Computed values

Compound & Symmetry & Method & Formation energy [eV per atom] \\
\hline
VCu$_2$Au & #123 & r²SCAN & 0.08 \\